Computed values

[r²SCAN] V5As3 (Pnma): V 3d contribution to N(EF) in states per eV per V atom = 0.50, As 4s contribution to N(EF) in states per eV per As atom = 0.005, As 4p contribution to N(EF) in states per eV per As atom = 0.061
[r2SCAN+U] Na2Cu2Si4O11 (P-1): heat of formation = -2.5 eV atom⁻¹
[r²SCAN] C15 Laves phase CeRh₂: Ce 5d contribution to N(EF) in states per eV per Ce atom = 0.40, Ce 4f contribution to N(EF) in states per eV per Ce atom = 2.15, Rh 4d contribution to N(EF) in states per eV per Rh atom = 0.50
[G0W0@r2SCAN] Si4TeSe3 (Pmn21): theoretical Eg (G0W0) = 0.26 eV